Simulation summary

rhombohedral RuCo3Ta2 (R-3m) | PET-OMat-S (machine-learned potential) | compression modulus 239 GPa
tetragonal gadolinium ditelluride (P4/nmm), 155Gd Mössbauer spectrum | r²SCAN+rVV10 | Gd isomer shift relative to the SmPd3 source 0.67 mm/s | Gd quadrupole coupling constant -2.13 mm/s | Vzz at the Gd nucleus -4.84 ×10²¹ V/m² | (Vxx − Vyy)/Vzz at the Gd site 0.01
LuMnSi (Pnma) | r²SCAN | occupation n_5d per Lu atom 2.4 | occupied Lu 5d band centre relative to EF -2.59 eV | occupation n_4f per Lu atom 14 | occupied Lu 4f band centre relative to EF -4.59 eV | occupation n_3d per Mn atom 5.6 | occupied Mn 3d band centre relative to EF -2.89 eV
Be2GeSiAs4 (I-4), electrons | HSE06+SOC | (PF/τ)_max (300 K) 6.8 ×10¹⁰ W/(m K² s) | (PF/τ)_max (600 K) 25 ×10¹⁰ W/(m K² s) | (PF/τ)_max (900 K) 54 ×10¹⁰ W/(m K² s)
hexagonal ordered W0.25Mo0.75Se0.5S1.5 (P-6m2) | r²SCAN+rVV10 and r²SCAN | main Raman peak position 248 1/cm | percentage share of the strongest Raman line in the spectrum's area 29 | scattering efficiency per unit path length and solid angle of the strongest Raman peak 1500 ×10⁻⁹ per cm per sr | spectrally integrated Raman efficiency (all bands) 5200 ×10⁻⁹ per cm per sr | average electronic dielectric constant 11.84
monoclinic AgBSe2 (C2/c) | r²SCAN+rVV10 | electron effective mass m* (in-plane) 0.54 mₑ | conduction-band density-of-states effective mass 1.6 mₑ | electron effective density of states (Nc) at room temperature 5.1e+19 per cm³ | ΔE to next CB 0.12 eV | hole effective mass mh* 0.62 mₑ | hole effective mass parallel to the layers 0.47 mₑ
rhombohedral WGd6O12 (R-3) | PBEsol+U | strongest IR peak position 300 1/cm | highest infrared intensity among the vibrational modes 6967 km/mol | IR intensity summed over all modes 20241 km/mol | ωLO,max 655 1/cm
orthorhombic NiBaF5 (P212121) | HSE | calculated Eg^dir 3.19 eV
stibioclaudetite (SbAsO3) (P21/c) | r²SCAN and r²SCAN+rVV10 | total (electronic + ionic) dielectric constant 9
trigonal In3KO2F6 (P-3m1) | r²SCAN | atomic volume 18 Å^3/atom
monoclinic ordered In2.5Ga0.5AlNP3 (Cm) | r²SCAN | enthalpy of mixing ΔH_mix from the R3m end members Ga3AlNP3 and In3AlNP3 -24.22 meV per atom
GaN–a-Hf0.7Al0.3O1.85 interface | r²SCAN with hybrid band edges (remark: a learned potential made the glass; this method failed a lab check: barrier for electrons) | conduction band offset (insulator relative to the semiconductor) 2.259 eV
tetragonal AlPtLaSi2 (I4mm) | r²SCAN | avg. Bader charge (La) 1.55 e | avg. Bader charge (Pt) -2.25 e | avg. Bader charge (Al) 1.47 e | avg. Bader charge (Si) -0.39 e
monoclinic CoMgBaF6(111) surface (C2/c), terminated by F over Ba, from the bulk band edges | HSE | surface electron affinity (EA) 1.1 eV
monoclinic Zn5Mg2O7 (C2/m), Cd_Zn (site 1 of 3), 1 in 15 | PET-OMat-S+D3(BJ) (machine-learned potential) | ΔE_sub 1.0 eV
Cu3SF (P1) | r²SCAN+rVV10 | E_hull (compound itself excluded from the hull) 58 meV per atom | density of states at the Fermi energy 0.09 per eV per atom
zinc-blende Si0.5Ge0.5, +2% uniaxial strain along [001] | GFN1-xTB (tight binding) | strain energy Es 2.264 meV per atom | σ_uniaxial (tensile > 0) 1.586 GPa
monoclinic ordered ScHf0.5Zr0.5As2 (P2/m) | r²SCAN | second-order elastic constant C46 29.0 GPa
Ba2RuSnO6 (P4/mmm) | r²SCAN (remark: doubtful) | elastic stiffness coefficient c33 295.5 GPa | elastic stiffness coefficient c44 96.73 GPa | maximum spin magnetic moment on a single atom 1.269 μB | Poisson's ratio from the Hill-averaged bulk and shear moduli 0.250 | polycrystalline longitudinal sound velocity 6.445 km/s | shear sound speed (polycrystalline) 3.720 km/s
triclinic Be8Na6O11(100) surface (P-1), terminated by 2 Be over Be | r²SCAN | lowest empty surface level below the bottom of the conduction band 0.42 eV | azimuthally averaged tensile surface stress -0.7 N/m
trigonal OsNiBa2O6 (P-3m1) | r²SCAN+U | dNN(Os–O) 1.92 Å | dNN(Ni–O) 2.03 Å | dNN(Ba–O) 2.83 Å
peretaite (CaSb4O4(SO4)2(OH)2·2H2O) | r²SCAN+rVV10 | electron effective mass 1.20 mₑ
monoclinic V3Se4 (C2/m), dilute solid solution of manganese | r²SCAN (remark: it replaces V) | ΔH_sol at saturation 0.09 eV | ΔV 3.4 Å³ per solute atom | magnetic moment of the solute atom 4.2 μB
hexagonal Pt2MgBa3O9 (P63/mmc), at 600 K | r²SCAN | median mean free path Λ of thermal energy carriers 12 nm | median vg of heat-carrying phonons 2.4 km/s | κ-weighted median phonon relaxation time 5.2 ps
monoclinic Bi2Pt3Se2 (C2/m) | r²SCAN | modulus of rigidity (G) 14 GPa | elastic modulus (E) 40 GPa
tetragonal InAuNi2 (P4/mmm) | optB88-vdW | average DOS within approximately ±0.2 eV of the Fermi level 0.331 states/eV per atom
NaSrMg2F7 (Imma) | r²SCAN | occupation n_2p per F atom 5.8 | band center ε_2p − E_VBM of occupied F states -1.42 eV
cubic CoMoSi (F-43m) | r²SCAN | atomic volume 14 Å^3/atom
monoclinic TbCeNa2Se4 (P2/m) | r²SCAN+rVV10 | conduction-band density-of-states effective mass 0.64 mₑ | electron effective density of states (Nc) at room temperature 1.3e+19 per cm³ | spacing of the two lowest conduction bands in the spin channel of the CBM 0.03 eV | energy offset to the CBM of the other spin channel 0.09 eV | density-of-states mass md* for holes 15 mₑ | effective DOS Nv (T = 300 K) 1.5e+21 per cm³
Ba2Mg12Sn7 (P-3), (10-10) surface, ending in Mg over MgSn, from the bulk band edges | HSE | surface electron affinity (EA) 3.7 eV
tetragonal AlCa2Sr (P4mm) | GGA-PBEsol | ρ0λ within the basal plane 20.20 10⁻¹⁶ Ω m² | ρλ along the c-axis 17.56 10⁻¹⁶ Ω m²
Ac2ScMoO6 (P21/c) | r²SCAN+U | Mo-site μ_spin magnitude (incl. SOC) 1.71 μB